Calculated properties

Crystal & Space group & Functional & Result \\
\hline
tetragonal Ba2 N2 O2 U1 & No. 139 & DFT (r2SCAN) & magnitude of e²qQ/h at the N site 0.411 MHz; highest pure quadrupole resonance frequency of nitrogen 0.333 MHz \\
orthorhombic B1 C3 K2 N3 & No. 43 & hybrid DFT (HSE06) & calculated smallest direct band-gap energy E$_{g}$,dir 3.44 eV; calculated SOC-corrected band gap 3.44 eV \\